DFT (r2SCAN) run on Nb3WS6 in P6322 finished: V/N = 17.8 A^3/atom
hybrid DFT (HSE06) run on BiNi7S16 in R-3 finished: calculated bandgap energy = 0.80 eV
r2SCAN+U run on MnAlF5 in C2/c finished: C44 = 40.7 GPa, C55 = 72.9 GPa, C66 = 23.3 GPa, C15 = 61.1 GPa, C25 = -12.0 GPa, C35 = -22.3 GPa
r2SCAN+rVV10 run on P21/m TaS3(10-1) on C2/m TaTe2(20-1) finished: work per unit area to separate the interface into two free surfaces = 0.32 J m-2, shortest interfacial contact distance = 3.23 Å, ΔΦ (film relative to the substrate) = -0.06 eV
r2SCAN + SOC run on SrBiSbO6 in P-31c, electrons finished: maximum PF/τ at room temperature = 2.8 ×10¹⁰ W/(m K² s), maximum PF/τ at 600 K = 8.0 ×10¹⁰ W/(m K² s), maximum PF/τ at 900 K = 14 ×10¹⁰ W/(m K² s)
DFT (r2SCAN) run on Ni5CoS8 in F-43m finished: V/N = 15.1 A^3/atom
DFT (r2SCAN) run on CePtGa₃ in I4mm, no. 107 finished: density of states at the Fermi level = 0.63 per eV per atom
r2SCAN+rVV10 with HSE06 band edges run on ZnBeTe₂ in Pmn2₁, no. 31, antisite tellurium on the zinc sublattice (Te_Zn), in the growth that favours it most finished: defect formation energy E^f for a mid-gap Fermi level = 2.40 eV